At the DFT-PBE level, Ti2NbN3 in P-3m1 shows a unit cell volume (6 atoms) of 59.98 Å³.
According to PET-OMAD-S (machine-learned potential), Sn3Ge3Si4 in Imm2 has a unit cell volume of 496.4 Å³ and a number of atoms in the cell of 20.
According to DFT (LDA), CuInCl4 in C2/m has a unit cell volume (12 atoms) of 254.5 Å³ and a volume per atom of 21.21 Å³.
According to PBE+D3(BJ), Cd3S2Se in I-4m2 has a unit cell volume of 317.7 Å³ and a number of formula units Z of 2.
According to DFT (LDA), IrPd11Au4Sn10Sb6 in P-3m1 has a unit cell volume of 638.1 Å³ and a number of atoms in the cell of 32.
At the HSE06+D3 level, Cd4ZnSe5 in R3m shows a unit cell volume (hexagonal axes) of 797.7 Å³ and a number of formula units Z of 3.
According to PET-OMat-S (machine-learned potential), Sr3Ga4 in Immm has a unit cell volume (Z = 2) of 412.9 Å³.
According to PET-MAD-S 1.6 (machine-learned potential), Sc2TlSe in R3m has a unit cell volume (hexagonal axes) of 271.9 Å³ and a number of formula units Z of 3.
At the SevenNet-l3i5 (machine-learned potential) level, KLiSn4Cl10 in I422 shows a unit cell volume of 902.6 Å³ and a number of formula units Z of 2.
According to PBE+U, GdNi5Ge in P6_3/mmc has a unit cell volume of 380.5 Å³ and a number of atoms in the cell of 28.
At the r2SCAN+rVV10 level, AgCdBeAlS4 in Pc shows a unit cell volume (16 atoms) of 318.7 Å³.
According to optB86b-vdW, Ag2CO3 (silver carbonate) in Cmcm has a unit cell volume of 313.0 Å³ and a number of atoms in the cell of 24.